## Ga4Mn (100) in Im-3m, cubic, terminated by 4 Ga, with Mn beneath and, on the other side, Mn-terminated, with 4 Ga beneath
DFT (r2SCAN) results
mean surface energy: 1.30 J/m²
mean tensile surface stress averaged over directions: 0.2 N/m

## AtLuTe in Pmmn, orthorhombic
r²SCAN+rVV10 results
formation energy: -1.41 eV per atom